DFT results

According to DFT (r2SCAN), K$_{3}$BaMg$_{8}$Ga$_{3}$F$_{24}$ [Pm$\bar{3}$m] has a volume of 12.9 Å³ per atom. At the DFT (r2SCAN) level, W6ReIr [Pm-3] shows a volume of 15.6 Å³ per atom.